Computed values

At the r²SCAN+rVV10 level, KAgH2 in I4/mcm shows a total magnetic moment per formula unit of 0.00 μB. At the r2SCAN level, Ba3Ru2O7 in I4/mmm (remark: the magnetic order is undecided) shows a total magnetic moment per formula unit of 4.14 μB. According to PBE, Hf4Ni7Ge6 in Im-3m has a total magnetic moment per formula unit of 0.03 μB. According to TM, PuZnGa in Imma (remark: another spin order may be lower) has a total magnetic moment per formula unit of 5.34 μB. At the r2SCAN level, FeVO4-II shows a total magnetic moment per formula unit of 0.00 μB. At the r²SCAN+rVV10 level, K2Pu2SnS6 in C2/m shows a total magnetic moment per formula unit of 10.00 μB. According to r2SCAN, WRuP in Pnma has a total magnetic moment per formula unit of 0.00 μB. According to r2SCAN, tetragonal CsO2 has a total magnetic moment per formula unit of 0.0 μB. At the r2SCAN level, double perovskite Sr2ScReO6 shows a total magnetic moment per formula unit of 0.00 μB. At the r2SCAN level, Mg5B4 in P-3m1 shows a total magnetic moment per formula unit of 0.00 μB. According to PBE, RbFe2SbTe2 in Cmcm has a total magnetic moment per formula unit of 0.00 μB. According to r²SCAN+rVV10, Cs2LiScCl6 in Fm-3m has a total magnetic moment per formula unit of 0.00 μB. At the r²SCAN+rVV10 level, GdFe3(BO3)4 in R32 (remark: in its own antiferromagnetic order) shows a total magnetic moment per formula unit of 0.00 μB. According to HISS, EuCu2Ga2 in P4/nmm (remark: another spin order may be lower) has a total magnetic moment per formula unit of 7.49 μB. According to r2SCAN, Cs2Zn3Te2S2 in Ima2 has a total magnetic moment per formula unit of 0.00 μB. At the r2SCAN level, TbTeF in R3m (remark: 4f moments left out) shows a total magnetic moment per formula unit of 0.00 μB. At the r2SCAN level, Lu2In4O9 in P63cm shows a total magnetic moment per formula unit of 0.00 μB. According to r2SCAN, Ti8CN4 in P-4m2 has a total magnetic moment per formula unit of 0.00 μB. According to r²SCAN+rVV10, Tl8USe6 in R-3 has a total magnetic moment per formula unit of 0.00 μB. At the r2SCAN level, Mg3WN4 in Pmn21 shows a total magnetic moment per formula unit of 0.00 μB. According to r2SCAN, Co3PtN in Pm-3m has a total magnetic moment per formula unit of 5.59 μB. According to r²SCAN+rVV10, MgZn2BeTe4 in I-42m has a total magnetic moment per formula unit of 0.00 μB. According to PBE, Ba3Pd2Bi12 in I4/mmm has a total magnetic moment per formula unit of 0.00 μB. According to r2SCAN, CaAuIn in Pnma has a total magnetic moment per formula unit of 0.00 μB.